r²SCAN predicts that ZrTiN₂ (space group #166) has a spread of the superconducting gap over the Fermi surface in r2SCAN, with any correction for spin-orbit coupling of 39 %, a London penetration depth without defects in r2SCAN, with any correction for spin-orbit coupling of 36 nm, a coherence length without defects in r2SCAN, with any correction for spin-orbit coupling of 43 nm, a product of λ and the phonons' mean square energy in r2SCAN, with any correction for spin-orbit coupling of 1182 meV² and a logarithmic mean energy of the phonons that couple of 29.7 meV.